Computed values

compound; space group; theory; result
Ti₂NiAl; I4/mmm; r²SCAN; "absolute value of the nuclear quadrupole coupling constant of aluminum 0.268 MHz; highest NQR transition frequency for Al 0.080 MHz"
P4₂/mnm MnF₂(100) with a Fm3̄m CdF₂(111) overlayer; -; r2SCAN+rVV10; "work per unit area to separate the interface into two free surfaces 0.920 J/m²; shortest nearest-neighbor distance across the interface 2.04 Å; interfacial dipole shift -0.840 eV"
NbCu₃; Pmmn; r²SCAN; "average Nb Bader charge 1.18 e; average Cu Bader charge -0.39 e"
Ca4HfN4; P-1; r²SCAN; "energy above hull (E_hull) 0.0 meV/atom; cohesive energy (E_coh) 5.11 eV atom⁻¹; mass density 4.34 g/cm^3; formation enthalpy with spin-orbit coupling -1.353 eV atom⁻¹"